{"compound": "C6H4Ag2N2O5", "space_group": "P21/c", "system": "H vacancy, at (0.16, 0.51, 0.37) on a 4e lattice site", "method": "r²SCAN+rVV10 with HSE06 band edges", "E_ZPL (hole capture, initial charge -1) [eV]": 1.57}
{"compound": "Ti2O(PO4)2", "space_group": "P-1", "system": "Ti-site vanadium, Wyckoff 2i, at 0.14 0.38 0.31 in direct coordinates", "method": "r²SCAN with HSE06 band edges", "E_ZPL (hole capture, initial charge 0) [eV]": 2.80, "lattice reorganization energy λ (h⁺ capture, initial q = 0) [eV]": 1.15, "average vibrational quantum for hole capture by a center of charge 0 [meV]": 97, "S (Huang–Rhys, lower bound) for h⁺ capture at q = 0": 11.9, "luminescence peak if a centre of charge 0 captures a hole radiatively [eV]": 1.65}
{"compound": "Hf3SnO8", "space_group": "P2", "system": "Nb on Hf's site, site 1a at 0 0 0", "method": "r²SCAN with HSE06 band edges", "remark": "further charges may be stable", "E_ZPL (hole capture, initial charge 0) [eV]": 4.11, "lattice reorganization energy λ (h⁺ capture, initial q = 0) [eV]": 0.84, "average vibrational quantum for hole capture by a center of charge 0 [meV]": 81, "S (Huang–Rhys, lower bound) for h⁺ capture at q = 0": 10.4, "luminescence peak if a centre of charge 0 captures a hole radiatively [eV]": 3.27}
{"compound": "Lu(SeO3)F", "space_group": "P21/m", "system": "N on O's site, site 2e at 0.08 0.25 0.47", "method": "r²SCAN with HSE06 band edges", "E_ZPL (electron capture, initial charge 0) [eV]": 3.04, "relaxation energy for electron capture in charge state 0 [eV]": 0.89, "avg. phonon energy (e⁻ capture at q = 0) [meV]": 62, "HR factor S, lower limit (e⁻ capture, charge state 0)": 14.3, "classical energy barrier to non-radiative electron capture by the defect in charge state 0 [eV]": 1.31, "E_em (radiative e⁻ capture, initial charge 0) [eV]": 2.16}
{"compound": "KLi4NbO5", "space_group": "P-1", "system": "Nb-site Ti", "method": "r²SCAN with HSE06 band edges", "E_ZPL (electron capture, initial charge 0) [eV]": 4.21, "relaxation energy for electron capture in charge state 0 [eV]": 1.36, "avg. phonon energy (e⁻ capture at q = 0) [meV]": 62, "HR factor S, lower limit (e⁻ capture, charge state 0)": 22.0, "E_em (radiative e⁻ capture, initial charge 0) [eV]": 2.85}
{"compound": "antifluorite lithium oxide", "system": "O-site S", "method": "r²SCAN with HSE06 band edges", "E_ZPL (electron capture, initial charge +1) [eV]": 5.53, "relaxation energy for electron capture in charge state +1 [eV]": 0.86, "avg. phonon energy (e⁻ capture at q = +1) [meV]": 80, "HR factor S, lower limit (e⁻ capture, charge state +1)": 10.7, "classical energy barrier to non-radiative electron capture by the defect in charge state +1 [eV]": 6.38, "E_em (radiative e⁻ capture, initial charge +1) [eV]": 4.68}
{"compound": "β-NaFeO2-type magnesium silicon nitride", "system": "N-site C, 4a (0.11, 0.16, 0.42)", "method": "r²SCAN with HSE06 band edges", "E_ZPL (electron capture, initial charge 0) [eV]": 3.44, "relaxation energy for electron capture in charge state 0 [eV]": 0.72, "avg. phonon energy (e⁻ capture at q = 0) [meV]": 83, "HR factor S, lower limit (e⁻ capture, charge state 0)": 8.7, "classical energy barrier to non-radiative electron capture by the defect in charge state 0 [eV]": 2.56, "E_em (radiative e⁻ capture, initial charge 0) [eV]": 2.72}
{"compound": "ordered Sr0.8Ca0.2O", "space_group": "I4/m", "system": "Ca-site Li", "method": "r²SCAN with HSE06 band edges", "remark": "further charges may be stable", "E_ZPL (electron capture, initial charge 0) [eV]": 4.01, "relaxation energy for electron capture in charge state 0 [eV]": 0.87, "avg. phonon energy (e⁻ capture at q = 0) [meV]": 43, "HR factor S, lower limit (e⁻ capture, charge state 0)": 20.2, "classical energy barrier to non-radiative electron capture by the defect in charge state 0 [eV]": 2.84, "E_em (radiative e⁻ capture, initial charge 0) [eV]": 3.14}
{"compound": "NaBH4", "space_group": "P42/nmc", "system": "Ge on B's site", "method": "r²SCAN with HSE06 band edges", "E_ZPL (hole capture, initial charge -1) [eV]": 4.92, "average vibrational quantum for hole capture by a center of charge -1 [meV]": 86, "S (Huang–Rhys, lower bound) for h⁺ capture at q = -1": 15.8, "classical activation energy for non-radiative capture of a hole by the defect with charge -1 [eV]": 2.34, "luminescence peak if a centre of charge -1 captures a hole radiatively [eV]": 3.56}